According to r2SCAN, Hf3Zr3FeTe2 [P-62m] has a Zr NQCC (absolute value) of 36.2 MHz, a highest-frequency Zr NQR line of 10.0 MHz, a principal EFG component Vzz at the Fe site of -3.06 ×10²¹ V/m², an asymmetry parameter η of the Fe EFG tensor of 0.39, a principal EFG component Vzz at the Te site of -8.91 ×10²¹ V/m² and an asymmetry parameter η of the Te EFG tensor of 0.08.
According to r2SCAN, A15 AlV3 has an Al NQCC (absolute value) of 1.33 MHz and a highest-frequency Al NQR line of 0.400 MHz.
According to r2SCAN, Ba2Co2Ge2N [P-1] has a Co NQCC (absolute value) of 55.3 MHz, a highest-frequency Co NQR line of 11.6 MHz, a principal EFG component Vzz at the Ge site of -8.92 ×10²¹ V/m², an asymmetry parameter η of the Ge EFG tensor of 0.70, a Ge NQCC (absolute value) of 42.3 MHz and a highest-frequency Ge NQR line of 6.76 MHz.
According to r²SCAN+rVV10, tetragonal Cl4HgLi2 [P-42m] has a Cl NQCC (absolute value) of 24.6 MHz and a highest-frequency Cl NQR line of 12.5 MHz.
At the r²SCAN+rVV10 level, C12H11ClN4O [P-1] shows a Cl NQCC (absolute value) of 69.1 MHz and a highest-frequency Cl NQR line of 35.1 MHz.
According to r2SCAN, orthorhombic BaNi2P4 has a Ni NQCC (absolute value) of 6.84 MHz and a highest-frequency Ni NQR line of 3.85 MHz.
At the r²SCAN+rVV10 level, tetragonal BiPdSb [P4/nmm] shows a Bi NQCC (absolute value) of 180 MHz, a highest-frequency Bi NQR line of 30.0 MHz, a principal EFG component Vzz at the Sb site of -7.46 ×10²¹ V/m², an asymmetry parameter η of the Sb EFG tensor of 0.00, a Sb NQCC (absolute value) of 98.0 MHz and a highest-frequency Sb NQR line of 29.4 MHz.
According to r2SCAN, orthorhombic HNaO [Pbcm] has an O NQCC (absolute value) of 8.53 MHz, a highest-frequency O NQR line of 2.56 MHz, a principal EFG component Vzz at the H site of 4.38 ×10²¹ V/m², an asymmetry parameter η of the H EFG tensor of 0.01, a H NQCC (absolute value) of 0.303 MHz and a highest-frequency H NQR line of 0.228 MHz.
At the r2SCAN level, tetragonal AuMnPtZn [I-4m2] shows a Zn NQCC (absolute value) of 0.676 MHz and a highest-frequency Zn NQR line of 0.203 MHz.
At the r²SCAN+rVV10 level, trigonal Br6InKZr [P-31c] shows an In NQCC (absolute value) of 40.9 MHz, a highest-frequency In NQR line of 6.82 MHz, a principal EFG component Vzz at the Zr site of 0.32 ×10²¹ V/m², an asymmetry parameter η of the Zr EFG tensor of 0.00, a Zr NQCC (absolute value) of 1.36 MHz and a highest-frequency Zr NQR line of 0.407 MHz.
According to r²SCAN+rVV10, C7H13BF3N [P21/m] has a N NQCC (absolute value) of 2.20 MHz and a highest-frequency N NQR line of 1.67 MHz.
At the r²SCAN+U level, monoclinic CrF8H2Na2 [C2/m] shows a Cr NQCC (absolute value) of 31.4 MHz, a highest-frequency Cr NQR line of 15.7 MHz, a principal EFG component Vzz at the H site of 3.02 ×10²¹ V/m², an asymmetry parameter η of the H EFG tensor of 0.01, a H NQCC (absolute value) of 0.209 MHz and a highest-frequency H NQR line of 0.157 MHz.
According to r2SCAN, Zr4IrBi2 [I4/mcm] has a Bi NQCC (absolute value) of 176 MHz and a highest-frequency Bi NQR line of 28.9 MHz.
According to r2SCAN, hexagonal CuHf3Pt2Zn3 [P-62m] has a Cu NQCC (absolute value) of 11.5 MHz, a highest-frequency Cu NQR line of 5.75 MHz, a principal EFG component Vzz at the Zn site of -2.63 ×10²¹ V/m², an asymmetry parameter η of the Zn EFG tensor of 0.65, a Zn NQCC (absolute value) of 7.77 MHz and a highest-frequency Zn NQR line of 2.18 MHz.
According to r2SCAN, triclinic Au8Ga2Sc [P-1] has a Ga NQCC (absolute value) of 18.5 MHz and a highest-frequency Ga NQR line of 9.60 MHz.
According to r2SCAN, monoclinic CaO4Rb2Zn2 [C2/m] has a Ca NQCC (absolute value) of 6.46 MHz, a highest-frequency Ca NQR line of 1.37 MHz, a principal EFG component Vzz at the Zn site of 6.31 ×10²¹ V/m², an asymmetry parameter η of the Zn EFG tensor of 0.93, a Zn NQCC (absolute value) of 18.6 MHz and a highest-frequency Zn NQR line of 4.98 MHz.
According to r²SCAN+rVV10, monoclinic AgCl6ScTl [C2] has a Sc NQCC (absolute value) of 7.85 MHz and a highest-frequency Sc NQR line of 1.63 MHz.
At the r2SCAN level, orthorhombic CuGaLa2 [Pmmn] shows a Cu NQCC (absolute value) of 18.9 MHz, a highest-frequency Cu NQR line of 9.50 MHz, a principal EFG component Vzz at the Ga site of -1.80 ×10²¹ V/m², an asymmetry parameter η of the Ga EFG tensor of 0.20, a Ga NQCC (absolute value) of 7.43 MHz and a highest-frequency Ga NQR line of 3.74 MHz.
At the r2SCAN level, tetragonal BCo2 [I4/mcm] shows a B NQCC (absolute value) of 0.695 MHz and a highest-frequency B NQR line of 0.347 MHz.
According to r2SCAN, tetragonal GeRuSc2 [P4/mmm] has a Ru NQCC (absolute value) of 70.4 MHz, a highest-frequency Ru NQR line of 21.1 MHz, a principal EFG component Vzz at the Ge site of 0.25 ×10²¹ V/m², an asymmetry parameter η of the Ge EFG tensor of 0.00, a Ge NQCC (absolute value) of 1.16 MHz and a highest-frequency Ge NQR line of 0.194 MHz.
According to r²SCAN+U, monoclinic Cl2Cr3F6K2 [P21/c] has a Cl NQCC (absolute value) of 9.59 MHz and a highest-frequency Cl NQR line of 5.27 MHz.
At the r²SCAN+rVV10 level, CsSrAcBr6 [P-31c] shows a Sr NQCC (absolute value) of 1.25 MHz, a highest-frequency Sr NQR line of 0.208 MHz, a principal EFG component Vzz at the Ac site of 1.30 ×10²¹ V/m², an asymmetry parameter η of the Ac EFG tensor of 0.00, a principal EFG component Vzz at the Br site of -4.50 ×10²¹ V/m² and an asymmetry parameter η of the Br EFG tensor of 0.63.
According to r2SCAN, monoclinic Ba2O28P6Zn [C2/c] has a Zn NQCC (absolute value) of 57.2 MHz and a highest-frequency Zn NQR line of 17.1 MHz.
At the r2SCAN level, tetragonal InSnZr4 [P4/mcc] shows an In NQCC (absolute value) of 197 MHz, a highest-frequency In NQR line of 32.9 MHz, a principal EFG component Vzz at the Sn site of 19.0 ×10²¹ V/m² and an asymmetry parameter η of the Sn EFG tensor of 0.00.